First-principles data

niobium oxide NbO2 (space group P2_1/c) | the study of doping limits (r2SCAN, against HSE06's band edges) | EF − EV at the p-type doping limit: 0.41 eV | n-type doping limit below the conduction band minimum: -0.48 eV
β-InSe (space group P63/mmc) | the study of doping limits (r2SCAN+rVV10, against HSE06's band edges) | EF − EV at the p-type doping limit: -0.14 eV | n-type doping limit below the conduction band minimum: -0.87 eV
Ga3SiCN3 (space group P3m1) | the study of doping limits (r2SCAN, against HSE06's band edges) | EF − EV at the p-type doping limit: 1.94 eV | n-type doping limit below the conduction band minimum: 1.05 eV
rhodium tantalum oxide RhTaO4 (space group P2/c) | the study of doping limits (r2SCAN, against HSE06's band edges) | EF − EV at the p-type doping limit: 1.03 eV | lower of the n-type and p-type doping limits: 1.03 eV